the Ag-Al compound Ag4Al7 [C2/m, No. 12] was studied in GGA-PBEsol, where its cell volume V equals 356.6 Å³ and its number of formula units Z equals 2.
Within r2SCAN+rVV10, LuAg3Br6 (lutetium silver bromide) [P2/c, No. 13] is found to have a cell volume V (40 atoms) of 1104 Å³ and a volume per atom of 27.59 Å³.
RuNi3Si2 (ruthenium nickel silicide) [P-3m1, No. 164] was studied in PET-OMat-S (machine-learned potential), where its cell volume V equals 68.85 Å³ and its number of atoms in the cell equals 6.
Within BLYP, Sc5Ge3 [P63/mcm] is found to have a cell volume V of 335.8 Å³, a number of formula units Z of 2 and a volume per atom of 20.99 Å³.
Be4HgSe2Te3 [R3m, No. 160] was studied in MACE-MPA-0+D3(BJ) (machine-learned potential), where its cell volume V (hexagonal axes) equals 653.5 Å³, its number of formula units Z equals 3 and its volume per atom equals 21.78 Å³.
Within GGA-PBEsol, the Ti-Co-Ni-Al compound Ti2Co3NiAl6 [I4mm, No. 107] is found to have a cell volume V of 307.7 Å³ and a number of atoms in the cell of 24.
Within r²SCAN, HgSn2SeTe2 [Imm2, No. 44] is found to have a cell volume V (Z = 2) of 354.4 Å³.
Ba2Co2O5 (barium cobalt oxide) [C2, No. 5] was studied in r2SCAN+U, where its cell volume V equals 282.8 Å³, its number of atoms in the cell equals 18 and its volume per atom equals 15.71 Å³.
LaSb2O4I [P4/mmm, No. 123] was studied in r²SCAN, where its cell volume V (Z = 1) equals 147.8 Å³.
the Ho-Cu-Pb compound HoCu4Pb [F-43m, No. 216] was studied in r²SCAN, where its cell volume V (Z = 4) equals 386.9 Å³.
Within r²SCAN, TiMoB3 (titanium molybdenum boride) [Cmcm, No. 63] is found to have a cell volume V of 184.2 Å³ and a number of atoms in the cell of 20.
Within r²SCAN, ScMoB4 (scandium molybdenum boride) [Cmcm, No. 63] is found to have a cell volume V (24 atoms) of 218.4 Å³.